Simulation summary

formula & method & remark & result \\
\hline
Ag(110) on an YbSi2(11-20) substrate & r2SCAN+rVV10 & - & work of separation 1.78 J/m²; shortest distance across 2.42 Å \\
V(110) in contact with MgO(001) & r2SCAN+rVV10 & this method failed a lab check: a work of adhesion's change between two substrates & work of separation 1.14 J/m²; work of adhesion (at most twice the metal's surface energy) 1.14 J/m²; contact angle 128 degrees \\
Pt(111) on a Sr3V2O8(0001) substrate & r2SCAN+rVV10 & this method failed a lab check: work of separation & work of separation 0.752 J/m² \\
Amm2 BaTiO3(010) on Fm-3m ZrO2(110) & r2SCAN+rVV10 & - & work of separation 1.84 J/m²; shortest distance across 1.93 Å; interface dipole 0.08 eV \\
Ir3Si(001) on a NiGe(001) substrate & r2SCAN+rVV10 & - & work of separation 3.99 J/m²; shortest distance across 2.34 Å; contact potential 0.741 eV \\
V3B4(001) on an AlSb(110) substrate & r2SCAN+rVV10 & this method failed a lab check: work of separation & work of separation 2.80 J/m² \\
SrSnO3(001) on a Ge(110) substrate, fit 2 & r2SCAN+rVV10 & - & work of separation 1.68 J/m²; shortest distance across 1.82 Å; interface dipole -0.768 eV \\
I-4 BAsO4(100) on P-4m2 InGaP2(112) [zincblende (110)] & r2SCAN+rVV10 & - & work of separation 0.56 J/m²; shortest distance across 1.57 Å; interface dipole 0.63 eV \\
P21/m Ir4Si5(001) on P63/mmc Ru(0001) & r2SCAN+rVV10 & - & work of separation 4.11 J/m²; shortest distance across 2.22 Å; contact potential -0.757 eV \\
Nb3Au(111) on an YVO4(100) substrate & r2SCAN+rVV10 & this method failed a lab check: work of separation & work of separation 2.11 J/m² \\
IrO2(101) on a rhombohedral GeTe(11-20) substrate & r2SCAN+rVV10 & this method failed a lab check: work of separation & work of separation 1.77 J/m² \\
Fm-3m Ag(100) on Fm-3m KCl(100) & r2SCAN+rVV10 & this method failed a lab check: work of separation & work of separation 0.362 J/m² \\
ZrB12(110) on a Pd(110) substrate & r2SCAN+rVV10 & - & work of separation 3.98 J/m²; shortest distance across 2.04 Å; contact potential -0.50 eV \\
Fm-3m PaN(100) on Fm-3m Cu(100) & r2SCAN+rVV10 & - & work of separation 2.44 J/m²; shortest distance across 3.06 Å; contact potential -2.01 eV \\
NbSe2(0001) on an Ag3Sn(100) substrate & r2SCAN+rVV10 & - & work of separation 0.933 J/m²; shortest distance across 2.74 Å; contact potential 1.24 eV \\
Pd(110) on a TaRu(101) substrate & r2SCAN+rVV10 & - & work of separation 4.57 J/m²; shortest distance across 2.44 Å; contact potential 0.277 eV \\